When tetragonal RbAtF in #139 is calculated with r²SCAN+rVV10, the ΔE_hull is 52 meV per atom, the mass per unit volume is 5.61 g/cm3 and the energy of formation including the spin-orbit interaction is -1.871 eV/atom.